Calculated properties

crystal, symmetry, theory, remark, surface ionization energy [eV]
(0001) Sm₃O₄F surface, R3̄m, r²SCAN, 4f levels left out, 6.35